Calculations on Zr4AlC2Bi (space group P-6m2) with DFT-r2SCAN yield a main component Vzz of the EFG tensor at Bi of -55.6 ×10²¹ V/m², an electric field gradient asymmetry η at the bismuth nucleus of 0.00, an absolute value of eQV_zz/h at the bismuth nucleus of 568 MHz and a highest Bi NQR frequency of 94.6 MHz.